MnRhCoAl (F-43m)
functional: TM
average DOS within approximately ±0.4 eV of the Fermi level: 0.564 states/eV per atom
DOS spin polarization near E_F: 71.14 %
largest local magnetic moment (spin contribution): 3.009 Bohr magnetons

Bi₂CaBa₂ (P-3m1)
functional: DFT (r2SCAN)
electron band mass: 0.13 m₀